Calculated properties

At the rVV10 level, Ca2CrO3I [P4/nmm] shows a density of 4.257 g/cm^3, a mean nearest-neighbor separation of 2.230 angstrom, a lattice constant a of 3.907 angstrom, a unit-cell parameter c of 15.69 angstrom and a ⟨dNN⟩ (I site, 9-fold coordination) of 3.462 angstrom.
According to r²SCAN+rVV10, melt-quenched amorphous Hf19.7Ti13.7O66.7 (remark: a learned potential made the glass) has a density of 7.32 g/cm^3.
At the r²SCAN+rVV10 level, melt-quenched amorphous GeSeS (atomic ratio Ge:Se:S = 38:57:5) (remark: a learned potential made the glass) shows a density of 4.242 g/cm^3, a Young's modulus (Y) of 20.223 GPa, an average coordination number of 2.743, a mean bond distance of 2.383 angstrom and an energy of formation from the elements of -0.196 eV atom⁻¹.
According to DFT-r2SCAN, CaNiSnN2 [C2/m] has a density of 6.14 g/cm^3, a signed distance to the hull of all other phases (positive above) of 218 meV/atom, an atomization energy per atom of 4.21 eV atom⁻¹ and a density of states at the Fermi energy of 0.09 per eV per atom.
According to DFT-r2SCAN, Cu5CoGa2S8 [I-4m2] has a density of 4.45 g/cm^3, a signed distance to the hull of all other phases (positive above) of 13 meV/atom, an atomization energy per atom of 3.88 eV atom⁻¹ and a density of states at the Fermi energy of 0.56 per eV per atom.
At the r²SCAN+U+rVV10 level, (NH4)2Ni(H2P2O7)2·2H2O [P-1] shows a density of 2.28 g/cm^3 and a signed distance to the hull of all other phases (positive above) of -2 meV/atom.
At the DFT-r2SCAN level, Gd2Zn2O5 [P2/m] shows a density of 7.14 g/cm^3, a signed distance to the hull of all other phases (positive above) of 105 meV/atom and an atomization energy per atom of 5.49 eV atom⁻¹.
At the DFT-r2SCAN level, Sr3Au2O4 [P42/nmc] shows a density of 7.17 g/cm^3, a signed distance to the hull of all other phases (positive above) of 63 meV/atom and an atomization energy per atom of 4.66 eV atom⁻¹.
At the a learned potential level, melt-quenched amorphous Si21.1Mg11.6Y8.7O42.2N16.4 shows a density of 3.395 g/cm^3, a total atom concentration of 80.117 atoms/nm³ and an average cation coordination number of 4.784.
According to a learned potential, Si0.61Al0.39O1.805 glass has a density of 2.386 g/cm^3, a total atom concentration of 71.288 atoms/nm³ and an average cation coordination number of 4.083.
According to DFT-r2SCAN, Ba2OsC2 [P-3m1] has a density of 6.82 g/cm^3, a signed distance to the hull of all other phases (positive above) of 27 meV/atom, an atomization energy per atom of 5.55 eV atom⁻¹ and a density of states at the Fermi energy of 0.11 per eV per atom.
At the r²SCAN0 level, LiBa35O36 [P3m1] shows a density of 6.16 g/cm^3.
At the r²SCAN+U level, majindeite (Mg2Mo3O8) shows a density of 5.19 g/cm^3.
According to r²SCAN+rVV10, perovskite praseodymium chromite has a density of 6.94 g/cm^3 and a signed distance to the hull of all other phases (positive above) of -138 meV/atom. Measurements on it find a density of 6.949 g/cm³ (perovskite, from unit-cell volume).
According to DFT-r2SCAN, O1-nickel dioxide has a density of 4.90 g/cm^3 and an atomization energy per atom of 4.33 eV atom⁻¹.
According to r²SCAN+U, CaV3O5 [P21/m] has a density of 4.77 g/cm^3 and a signed distance to the hull of all other phases (positive above) of 16 meV/atom.
At the r²SCAN+rVV10 level, melt-quenched amorphous Si29.2B7.8O49.2N13.9 (remark: a learned potential made the glass) shows a density of 2.299 g/cm^3, a Young's modulus (Y) of 82.229 GPa, an average cation coordination number of 3.748, a mean bond distance of 1.613 angstrom and an energy of formation from the elements of -2.400 eV atom⁻¹.
At the r²SCAN+rVV10 level, melt-quenched amorphous GeSbSe (atomic ratio Ge:Sb:Se = 5:17:78) (remark: a learned potential made the glass) shows a density of 4.64 g/cm^3.
According to r²SCAN+rVV10, FeAl3O6 [P-6m2] has a density of 4.09 g/cm^3, a signed distance to the hull of all other phases (positive above) of 172 meV/atom and an atomization energy per atom of 6.11 eV atom⁻¹.
According to DFT-r2SCAN, Cr3Co7Ga6 [P4/mmm] has a density of 8.69 g/cm^3, an atomization energy per atom of 3.89 eV atom⁻¹ and a density of states at the Fermi energy of 0.42 per eV per atom.
According to DFT-r2SCAN, MgB2C [Amm2] has a density of 2.53 g/cm^3, a signed distance to the hull of all other phases (positive above) of 137 meV/atom, an atomization energy per atom of 5.50 eV atom⁻¹ and a density of states at the Fermi energy of 0.14 per eV per atom.
At the DFT-r2SCAN level, Mg3Ga2O6 [Pmma] shows a density of 4.71 g/cm^3 and an atomization energy per atom of 5.10 eV atom⁻¹.
According to DFT-r2SCAN, NiTa2N4 [P2/c] (no spin) has a density of 9.69 g/cm^3 and an atomization energy per atom of 6.55 eV atom⁻¹.
According to DFT-r2SCAN, CuS (copper monosulfide) [P3m1] has a density of 4.597 g/cm^3, a mean nearest-neighbor separation of 2.236 angstrom, a lattice constant a of 3.635 angstrom, a unit-cell parameter c of 24.15 angstrom and a ⟨dNN⟩ (Cu site, 4-fold coordination) of 2.239 angstrom. In the lab, CuS (covellite, P63/mmc) shows a density of 4.682 g/cm³ (X-ray).